DFT results

## BeAgAuGeO4 in I-4
SevenNet-0 (machine-learned potential) results
unit cell volume: 198.4 Å³
number of formula units Z: 2
volume per atom: 12.40 Å³

## trigonal ordered BaI1.5Br0.5 in P-3m1
HSE06 results
unit cell volume (6 atoms): 244.5 Å³

## hexagonal close-packed osmium
vdW-DF-cx results
unit cell volume: 28.04 Å³
number of atoms in the cell: 2
volume per atom: 14.02 Å³

## trigonal lanthanum yttrium oxide in P-3m1
MACE-MPA-0+D3(BJ) (machine-learned potential) results
unit cell volume: 148.7 Å³
number of formula units Z: 2
volume per atom: 14.87 Å³

## α-germanium selenide
LDA results
unit cell volume: 173.1 Å³
number of atoms in the cell: 8

## cubic TiRuFeAl intermetallic in F-43m
r2SCAN results
unit cell volume: 211.6 Å³
number of formula units Z: 4

## tetragonal Ir4Pt intermetallic in I4/m
r2SCAN+SOC results
unit cell volume: 144.3 Å³
number of atoms in the cell: 10

## tetragonal Ta2Re intermetallic in I4/mmm
PBE results
unit cell volume: 101.9 Å³
number of atoms in the cell: 6